Simulation summary

Mg2GaAsN4 in Pmn21
functional: GGA-PBEsol
remark: doubtful
hole mass (harmonic mean over directions): 1.511 m_e

CsIF$_2$ in R$\bar{3}$m
functional: HLE17
remark: doubtful
hole mass (harmonic mean over directions): 3.193 m_e

indium aluminum telluride InAl$_3$Te$_4$ in P6$_3$mc
functional: r2SCAN+D3(BJ)
hole mass (harmonic mean over directions): 0.354 m_e
median energy of the optical transitions: 4.525 eV

magnesium lead zinc selenide MgPbZnSe$_3$ in P6$_3$mc, pressure: 6 GPa
functional: TASK
hole mass (harmonic mean over directions): 0.606 m_e

barium hafnium oxide Ba$_4$Hf$_3$O$_{10}$ in I4/mmm, -3% uniaxial deformation along [001]
functional: GGA-PBEsol
remark: doubtful
hole mass (harmonic mean over directions): 2.055 m_e

AuCs$_5$O$_2$Se in P4/mmm
functional: OFR2
remark: doubtful
hole mass (harmonic mean over directions): 1.719 m_e

ZnCd$_5$S$_3$Se$_3$ in R3
functional: GGA-PBEsol
hole mass (harmonic mean over directions): 0.236 m_e

CsKTl2Se4 in I422
functional: r²SCAN
hole mass (harmonic mean over directions): 0.678 m_e
shear modulus (Hill average): 11.06 GPa
Young's modulus (Hill average): 28.05 GPa
energy of mixing from KTlSe2 and CsTlSe2 in the I4/mcm structure: 13.08 meV/atom
Poisson's ratio (Hill average): 0.268
longitudinal speed of sound in a polycrystal: 2.470 km/s